Ta5Ge2As (I4/mcm) / r2SCAN meta-GGA / calculated band gap: 0.0 eV
Mg5HgS4Se2 (No. 156), -3% (11-20) biaxial strain / DFT (PBEsol) / calculated band gap: 1.1 eV
Cu2InAlTe4 (I-4) / DD-r2SCANH with spin-orbit coupling / calculated band gap: 1.3 eV
Cu5Co19O32 (No. 8) / HSE06 hybrid DFT / calculated band gap: 2.3 eV